Computed values

r2SCAN meta-GGA predicts that Hf3Zr3IrBi2 (P-62m) has an Im ε_inter at ħω = 3 eV of 12 and an Im ε_inter at ħω = 5 eV of 12.
r2SCAN meta-GGA gives beta-MnNi a formation enthalpy of -0.29 eV per atom.
r²SCAN with HSE06 band edges gives C on P's site in Ga3AlP4 (I-42m) (in the growth that favours it most) a formation energy for EF in the middle of the band gap of 1.24 eV.
PBE0 gives an Y–Zr defect pair (YLa–ZrLa) in A-type La2O3 a metastable transition level ε(0/+1) measured from the VBM of 5.20 eV and a metastable transition level ε(−1/0) measured from the VBM of 5.12 eV.